{"compound": "V5Rh6Ni", "space_group": "Immm, #71", "method": "r²SCAN", "cell parameter a [Å]": 3.856, "lattice constant b [Å]": 7.158, "c [Å]": 11.44, "theoretical density [g/cm3]": 9.789, "mean NN distance [Å]": 2.573, "shortest bond length from Ni to its first coordination sphere [Å]": 2.578}
{"compound": "C4H20B6N2O14", "space_group": "P-1, #2", "method": "r2SCAN+rVV10", "E_hull [meV/atom]": 44, "atomisation energy per atom [eV atom⁻¹]": 4.86, "theoretical density [g/cm3]": 1.74}
{"compound": "Cu3Ru4O12", "space_group": "Im-3, #204", "method": "r2SCAN+U", "μ0M [T]": 0.41, "spin polarisation at the Fermi level [%]": -100}
{"compound": "rutile SnO2", "space_group": "P42/mnm, #136", "method": "r²SCAN", "elastic compliance sum S11 + S12 at 0 K [1/TPa]": 3.18, "elastic compliance constant s13 at T = 0 K [1/TPa]": -1.10, "elastic compliance constant s33 at T = 0 K [1/TPa]": 3.09}
{"compound": "cubic ZrOS", "system": "erbium on the zirconium site, under the most favorable growth conditions for the defect", "method": "r2SCAN with HSE06 band edges", "remark": "further charges may be stable", "formation energy (charge 0, Fermi level at VBM) [eV]": 1.84, "formation energy (charge -1, Fermi level at VBM) [eV]": 2.07}
{"compound": "Tl2Ag2ZrSe4", "space_group": "C2/m, #12", "method": "r2SCAN+rVV10", "electron effective mass along [010] [m₀]": 0.23, "me* (19° from [10−1]) [m₀]": 1.0, "me* (18° from [101]) [m₀]": 1.9}
{"compound": "TiCo5Ge4", "space_group": "P4/mmm, #123", "method": "PBEsol+DMFT", "largest long-lived d-shell local moment in the paramagnetic state [μB]": 0.352, "largest instantaneous d-electron local moment [μB]": 1.592, "effective mass enhancement": 1.551}
{"compound": "Ti3Te4", "space_group": "P63/m", "method": "r2SCAN+rVV10", "μ0M [T]": 0.030, "spin polarisation at the Fermi level [%]": -30}
{"compound": "HfIrCu2", "space_group": "P4/mmm, #123", "method": "PET-OMAD-S (machine-learned potential)", "ΔEf [eV atom⁻¹]": -0.37}
{"compound": "Sr2MgPt2Sn3", "space_group": "Cm", "method": "r²SCAN", "ΔEf [eV atom⁻¹]": -0.81}
{"compound": "GdHIF", "space_group": "R-3m, #166", "method": "r2SCAN+rVV10", "electric field gradient Vzz at F [×10²¹ V/m²]": 1.34, "F-site field-gradient asymmetry parameter": 0.00}
{"compound": "Ti4Pt5Al", "space_group": "P4/mmm", "method": "r²SCAN", "ΔEf [eV atom⁻¹]": -0.92}